Simulation summary

Task: estimate the r2SCAN result for CuAu5Si in P4/mmm.
Answer: formation energy 0.0 eV/atom